Crystal & Symmetry & Case & Functional & Remark & Result \\
\hline
a-Ta$_{0.16}$Zr$_{0.15}$La$_{0.05}$Te$_{0.64}$O$_{2.055}$ & - & - & r²SCAN+rVV10 & a learned potential made the glass & mass density 5.851 g/cm³; Young's modulus E 57.092 GPa; mean cationic coordination number ⟨CN⟩ 4.675; mean bond length 2.029 Å; formation energy relative to the pure elements -1.954 eV/atom \\
CrCo3P4 & Pm & - & DFT (r2SCAN) & metallic, and in good metals electrons carry most of the heat & bulk-to-shear modulus ratio 1.39; v$_{l}$ 7.29 km s⁻¹; transverse sound velocity 4.42 km s⁻¹; v$_{m}$ 4.89 km s⁻¹; Debye temp. 645 K; κ$_{min}$ 1.8 W/(m K) \\
GaTa$_{2}$B & P6$_{3}$/mmc, no. 194 & - & PET-OMat-S (machine-learned potential) & - & lowest zone-center optical phonon frequency (negative if imaginary) 60.01 cm-1 \\
PdAs$_{2}$S$_{4}$ & P2$_{1}$/c, no. 14 & - & r²SCAN+rVV10 & - & formation energy from the elements -0.25 eV/atom \\
K4NiF6 & R-3c & - & r²SCAN+U & - & magnetisation μ$_{0M}$ 0.13 T \\
Sc3CoGa5 & Amm2 & - & r²SCAN+DMFT at 600 K with a fixed double counting, paramagnetic, with an assumed rate for phonons & with mostly assumed scattering & electrical resistivity at 600 K from dynamical mean-field theory 117 uOhm cm; thermoelectric power calculated within DMFT at 600 K 7.3 uV/K \\
Nb$_{3}$SnS$_{6}$ & P6$_{3}$/mcm, no. 193 & - & HSE06 + spin-orbit coupling & - & thermopower S (undoped, a direction, 300 K) 10 uV/K; thermopower S (undoped, a direction, 600 K) 20 uV/K; thermopower S (undoped, a direction, 900 K) 30 uV/K; intrinsic c-axis thermopower at 300 K 20 uV/K; intrinsic c-axis thermopower at 600 K 69 uV/K; intrinsic c-axis thermopower at 900 K 121 uV/K \\
ordered Ga$_{0.5}$Al$_{1.5}$NAs & Cm, no. 8 & -1.5% biaxial strain in the (010) plane & DFT (PBEsol) & - & near-Fermi-level density of states (DOS, window half-width ≈ 0.2 eV) 0.022 states/eV per atom; strain energy E$_{s}$ 3.315 meV/atom; direction-averaged in-plane stress σ$_{ip}$ (positive for tension) -2.310 GPa \\
BaTeSe & C2, no. 5 & - & r²SCAN+rVV10 & - & tellurium electric field gradient (V$_{zz}$) 88.5 ×10²¹ V/m²; EFG asymmetry parameter η at the Te site 0.09; selenium electric field gradient (V$_{zz}$) 50.2 ×10²¹ V/m²; EFG asymmetry parameter η at the Se site 0.15 \\
Pd$_{5}$Fe$_{2}$ & C2/c, no. 15 & -1.6% uniaxial strain along [010] & MACE-MPA-0 (machine-learned potential) & - & average volume per atom 14.7 A^3/atom \\
Ta$_{4}$GeC$_{2}$P & P-6m2, no. 187 & - & DFT (PBEsol) & - & C$_{33}$ 366.2 GPa; C$_{44}$ 211.1 GPa; ν$_{VRH}$ 0.267; isotropic aggregate V$_{P}$ 5.672 km s⁻¹; shear sound speed (polycrystalline) 3.198 km s⁻¹; elastic Debye temperature θ$_{D}$ 443.9 K \\
DyO$_{2}$H$_{2}$Cl & P2$_{1}$/m, no. 11 & electron transport & r²SCAN + spin-orbit coupling & - & 300 K Seebeck coefficient when doped to 1e+18 carriers per cubic centimeter -493 uV/K; 300 K Seebeck coefficient when doped to 1e+19 carriers per cubic centimeter -297 uV/K; 300 K Seebeck coefficient when doped to 1e+20 carriers per cubic centimeter -125 uV/K; 300 K Seebeck coefficient when doped to 1e+21 carriers per cubic centimeter -40 uV/K \\
PuPbLiBr$_{6}$ & P-31c, no. 163 & - & r²SCAN+rVV10 shifted to the HSE06 gap & - & optical absorption edge at 1 μm⁻¹ (direct transitions only) 3.57 eV; calculated absorption onset relative to the band gap 0.28 eV; optical absorption edge at 10 μm⁻¹ (direct transitions only) 5.22 eV; absorption coefficient at 589 nm from direct transitions 0.00 per μm; ideal solar cell efficiency for a 0.5 μm thick absorber with direct absorption only 0.6 % \\
FeCoRh & I4mm & - & DFT (r2SCAN) & - & n(Fe 3d) per atom summed over filled states 6.6; barycentre of the filled part of the Fe 3d band referenced to the Fermi energy -3.35 eV; n(Co 3d) per atom summed over filled states 7.7; barycentre of the filled part of the Co 3d band referenced to the Fermi energy -2.86 eV; n(Rh 4d) per atom summed over filled states 8.4; barycentre of the filled part of the Rh 4d band referenced to the Fermi energy -2.98 eV \\
ZnCoS2 & P-4m2 & - & PBEsol+DMFT & - & largest lasting magnetic moment of any d shell in the paramagnetic regime 2.798 μ_B; maximum equal-time d-shell moment 2.841 μ_B \\
BeCd$_{3}$S$_{3}$Te & R3m, no. 160 & - & evGW0@r²SCAN & - & calculated E$_{gap}$ 2.23 eV \\